MgTa2S4 (magnesium tantalum sulfide) [Pnnm, orthorhombic] by DFT (r2SCAN) → shear modulus 63 GPa, Young modulus 154 GPa
β-strontium hafnium sulfide by DFT (r2SCAN) → shear modulus 43 GPa, Young modulus 110 GPa
iron sesquioxide [Pbca, orthorhombic] by r²SCAN+U → shear modulus 93 GPa, Young modulus 244 GPa; vs measured: Fe2O3 (hematite, R-3c): shear modulus 95.2 GPa (isotropic polycrystalline average), Young's modulus 275 GPa
CsAlTi2O6 (cesium aluminum titanium oxide) [P-1, triclinic] by r²SCAN+rVV10 → shear modulus 36 GPa, Young modulus 95 GPa
jadeite-type NaAlGe2O6 by DFT (r2SCAN) → shear modulus 62.9 GPa, Young modulus 159 GPa
ZrIn2 [I41/amd] by DFT (r2SCAN) → shear modulus 50 GPa, Young modulus 128 GPa
CdFeO3 (cadmium iron oxide) [R-3, rhombohedral] by DFT (r2SCAN) → shear modulus 43 GPa, Young modulus 119 GPa
Ti5W3B4N4 [Amm2, orthorhombic] by DFT (r2SCAN) → shear modulus 196 GPa, Young modulus 483 GPa
Bi2CdO2Se2 [P42/nmc, tetragonal] by r²SCAN+rVV10 → shear modulus 29 GPa, Young modulus 78 GPa
cubic lithium zinc antimonide by r²SCAN+rVV10 → shear modulus 32 GPa, Young modulus 79 GPa
YPtGa2 [Cmcm] by DFT (r2SCAN) → shear modulus 59 GPa, Young modulus 153 GPa
B2 YIn by DFT (PBE) → shear modulus 21.3 GPa, Young modulus 57 GPa
Mo2SbS2 [P21/m, monoclinic] by DFT (PBE) → shear modulus 50 GPa, Young modulus 124 GPa
MgTlBi intermetallic [P-62m, hexagonal] by r²SCAN+rVV10 → shear modulus 14 GPa, Young modulus 36 GPa
Sm4O4Se3 [Amm2] by DFT (PBE) → shear modulus 33 GPa, Young modulus 88 GPa
Zr2Cu2Pb intermetallic [P4/mbm, tetragonal] by DFT (r2SCAN) → shear modulus 60 GPa, Young modulus 154 GPa
HoB2C2 [P4/mbm, tetragonal] by DFT (PBE) → shear modulus 126.8 GPa, Young modulus 309 GPa
PdPtCuZn intermetallic [I4/mmm, tetragonal] by r²SCAN+rVV10 → shear modulus 65.2 GPa, Young modulus 176 GPa
YbNiSi2 [Cmcm] by DFT (r2SCAN) → shear modulus 34.7 GPa, Young modulus 93 GPa
TaCoP (tantalum cobalt phosphide) [Pnma, orthorhombic] by DFT (r2SCAN) → shear modulus 134 GPa, Young modulus 345 GPa
Cd2P3Cl [C2/c, monoclinic] by DFT (r2SCAN) → shear modulus 25 GPa, Young modulus 65 GPa
LiTaPt2 [Cm] by DFT (r2SCAN) → shear modulus 54 GPa, Young modulus 136 GPa
quaternary Heusler CrFeCoGa [F-43m] by DFT (r2SCAN) → shear modulus 85 GPa, Young modulus 210 GPa
Hg2UO4 (mercury uranium oxide) [C2/m, monoclinic] by r²SCAN+rVV10 → shear modulus 31 GPa, Young modulus 84 GPa
BeCo2O4 (beryllium cobalt oxide) [Pnma, orthorhombic] by r²SCAN+U → shear modulus 155 GPa, Young modulus 386 GPa
tetragonal sodium thiophosphate by r²SCAN+rVV10 → shear modulus 9.3 GPa, Young modulus 25 GPa
nickel germanide [P4/nmm, tetragonal] by DFT (r2SCAN) → shear modulus 52 GPa, Young modulus 139 GPa
Mn2Fe3B4 [Immm] by DFT (r2SCAN) → shear modulus 151.1 GPa, Young modulus 362 GPa
Ba2ReO3N [Immm, orthorhombic] by DFT (r2SCAN) → shear modulus 69.2 GPa, Young modulus 178 GPa
CeAuSn intermetallic [F-43m, cubic] by DFT (r2SCAN) → shear modulus 32 GPa, Young modulus 85 GPa
YGeB [P-6m2, hexagonal] by DFT (r2SCAN) → shear modulus 88 GPa, Young modulus 212 GPa
MoNiP8 (molybdenum nickel phosphide) [P-31c, trigonal] by DFT (PBE) → shear modulus 105 GPa, Young modulus 252 GPa